First-principles data

r2SCAN+rVV10 run on Ca5 P8 [No. 12] finished: unit cell volume (Z = 2) = 578.2 Å³
SevenNet-l3i5 (machine-learned potential) run on Al5 Cr1 Mn2 [No. 139] finished: unit cell volume (16 atoms) = 220.9 Å³
revPBE run on Ti [Fm-3m] finished: cell volume V = 70.83 Å³, number of atoms in the cell = 4
DFT (LDA) run on Ge3 N8 Si3 [No. 174] finished: cell volume = 156.6 Å³, number of atoms in the cell = 14
MACE-MPA-0 (machine-learned potential) run on Mg2 O6 Ti1 Zr1 [No. 87] finished: cell volume V = 236.2 Å³, number of atoms in the cell = 20, volume per atom = 11.81 Å³
HSE12s run on Hf5C4O [R-3m] finished: unit cell volume (hexagonal axes) = 371.5 Å³, number of atoms in the cell = 30
MACE-MPA-0+D3(BJ) (machine-learned potential) run on Cd1 O8 Sc4 Zn1 [No. 216] finished: conventional cell volume = 700.5 Å³, number of formula units Z = 4
r2SCAN+rVV10 run on Br2 Mo1 O2 [No. 9] finished: unit-cell volume = 447.4 Å³, number of atoms in the cell = 20
r2SCAN+rVV10 run on Fe1 Ru1 Ta6 [No. 12] finished: conventional cell volume (32 atoms) = 518.9 Å³, volume per atom = 16.22 Å³
DFT (r2SCAN) run on Rh1 Sn1 [No. 62] finished: conventional cell volume = 149.9 Å³, number of atoms in the cell = 8
MACE-MPA-0 (machine-learned potential) run on wurtz-stannite Cu2FeSiSe4 (remark: not the ground state) finished: volume of the unit cell (Z = 2) = 345.0 Å³, volume per atom = 21.56 Å³
PBE+D3(BJ) run on Al3 In1 P4 [No. 215] finished: volume of the unit cell = 173.8 Å³, number of formula units Z = 1
DFT (PBEsol) run on In4 La1 Sc1 [No. 191] finished: cell volume (Z = 1) = 148.3 Å³
MEAM (force field) run on CoNi2Al3 [P4/mmm] (remark: doubtful: it relaxed to a cell whose proportions differ from the given one's by over 8%) finished: unit cell volume (6 atoms) = 71.25 Å³
rev-vdW-DF2 run on Ga2 Hg1 Se2 [No. 166] finished: unit cell volume (hexagonal axes) = 411.3 Å³, number of formula units Z = 3
DFT (r2SCAN) run on SrCu4As3 [P4/mmm] finished: volume of the unit cell = 138.4 Å³, number of formula units Z = 1